Computed values

LaO$_{2}$ (C2/m, monoclinic) was studied in PBEsol, where its lowest optical phonon at the zone centre (negative if imaginary) equals 102.8 cm⁻¹, its mean linear thermal expansion coefficient at 300 K equals 9.265 10⁻⁶/K, its mean Grüneisen parameter at 300 K equals 1.569, its heat capacity at constant pressure at 300 K equals 63.42 J/(mol K) and its entropy at 298.15 K equals 71.46 J/(mol K).
Within PBEsol, IrPtGe (F-43m) is found to have a lowest optical phonon at the zone centre (negative if imaginary) of 165.9 cm⁻¹, a mean linear thermal expansion coefficient at 300 K of 7.461 10⁻⁶/K, a mean Grüneisen parameter at 300 K of 2.110, a heat capacity at constant pressure at 300 K of 72.33 J/(mol K) and an entropy at 298.15 K of 104.55 J/(mol K).